Computed values

## LaCuZr2N4 (Cmcm, No. 63)
HSE results
theoretical least direct gap: 0.92 eV
theoretical band gap with spin-orbit coupling: 0.88 eV

## CuSi2BP4 (I-42m, No. 121)
HSE06+D3 results
theoretical least direct gap: 1.48 eV
density: 3.40 g/cm³

## BiFeSc2O6 (R3, No. 146)
HSE results
theoretical least direct gap: 2.98 eV
theoretical band gap with spin-orbit coupling: 2.82 eV

## ZrVS4 (C2/m, No. 12)
HSE results
theoretical least direct gap: 0.67 eV

## MgZn3Se4 (I-42m, No. 121)
HSE results
theoretical least direct gap: 2.68 eV
theoretical band gap with spin-orbit coupling: 2.54 eV

## Sr2AlGeAs (P21/m, No. 11)
HSE results
theoretical least direct gap: 0.96 eV
theoretical band gap with spin-orbit coupling: 0.57 eV

## SbO2F (Cc)
HSE results
theoretical least direct gap: 3.26 eV
theoretical band gap with spin-orbit coupling: 3.24 eV
theoretical least direct gap with spin-orbit coupling: 3.27 eV

## KLiAl2Cl8 (R-3, No. 148)
HSE results
theoretical least direct gap: 7.01 eV
theoretical band gap with spin-orbit coupling: 6.95 eV

## Pd3Pt5Se8 (Pmmm)
HSE results
theoretical least direct gap: 0.40 eV
theoretical band gap with spin-orbit coupling: 0.47 eV
density: 9.21 g/cm³
energy above competing phases: 6 meV/atom

## NiWSiO6 (P1, No. 1)
r2SCAN+U results
theoretical least direct gap: 2.83 eV

## Rb14Ba2O9 (P-3)
HSE results
theoretical least direct gap: 2.62 eV
theoretical band gap with spin-orbit coupling: 2.54 eV

## rhombohedral BiFeO3
HSE results
theoretical least direct gap: 3.57 eV
density: 8.27 g/cm³
energy above competing phases: 25 meV/atom
expt.: density 8.37 g/cm³

## MgZrTi3S8 (R-3m, No. 166)
HSE results
theoretical least direct gap: 0.40 eV

## pseudo-hollandite TlCr5Se8
r2SCAN0 results
theoretical least direct gap: 1.88 eV

## SrCa(CO3)2 (Pmc21)
HSE results
theoretical least direct gap: 6.37 eV

## Cs2InCrF6 (Fm-3m)
HSE results
theoretical least direct gap: 4.50 eV